Q: What does DFT (PBEsol) give for GePbCSn (P3m1)?
A: The unit cell volume is 92.71 Å³ and the number of formula units Z is 1.

Q: What does PET-MAD-S 1.6 (machine-learned potential) give for PtCu3 (Pmmm)?
A: The volume of the unit cell is 50.39 Å³ and the number of formula units Z is 1.

Q: What does WC give for NbIr3 (Pm-3m)?
A: The volume of the conventional unit cell (4 atoms) is 58.76 Å³.

Task: estimate the PET-OMat-S (machine-learned potential) result for ordered In0.25Ga0.25Al0.5Sb (I-42m).
Answer: conventional cell volume (16 atoms) 505.9 Å³

Task: estimate the DFT (r2SCAN) result for BaLaC4 (C2/m).
Answer: unit cell volume 234.6 Å³ and number of atoms in the cell 12

Task: estimate the PBEsol+D3 result for RbLiTeCl6 (P312) (remark: doubtful: it relaxed to a cell whose proportions differ from the given one's by over 8%).
Answer: unit cell volume 255.9 Å³, number of atoms in the cell 9 and volume per atom 28.44 Å³

Q: What does vdW-DF-cx give for IrTe2 (P2/m)?
A: The unit cell volume is 286.9 Å³ and the number of atoms in the cell is 12.

Q: What does DFT (PBEsol) give for CdAlSbTe (R3m)?
A: The unit cell volume (hexagonal axes) is 377.8 Å³, the number of atoms in the cell is 12 and the volume per atom is 31.49 Å³.

Task: estimate the DFT (PBEsol) result for Ca2SnSe3 (P-3m1).
Answer: unit cell volume 156.1 Å³, number of atoms in the cell 6 and volume per atom 26.01 Å³

Task: estimate the BEEF-vdW result for alpha-Mn2SiO4.
Answer: volume of the unit cell (28 atoms) 336.6 Å³

Q: What does DFT (r2SCAN) give for CaMg3Se4 (Cm)?
A: The volume of the conventional unit cell is 454.1 Å³ and the number of formula units Z is 2.

Task: estimate the rigid-ion Morse (force field) result for CaSn2O5 (C2/c).
Answer: conventional cell volume (32 atoms) 455.2 Å³ and volume per atom 14.23 Å³

Q: What does DFT (r2SCAN) give for NaZn2GaSe4 (I-42m)?
A: The volume of the conventional unit cell is 394.1 Å³ and the number of atoms in the cell is 16.

Task: estimate the HSE12 result for Ti3Mo2Si2C7 (R3m).
Answer: conventional cell volume (hexagonal axes) 504.0 Å³ and number of atoms in the cell 42

Q: What does SCAN give for CaNb2O6 (Pbcn)?
A: The unit cell volume is 448.2 Å³ and the number of atoms in the cell is 36.

Task: estimate the DFT (r2SCAN) result for orthorhombic SrPbO3 (Pnma).
Answer: unit cell volume (Z = 4) 295.2 Å³